Simulation summary

- SrCu2O3 (space group Cmmm): BLYP unit cell volume (12 atoms) 173.1 Å³, volume per atom 14.43 Å³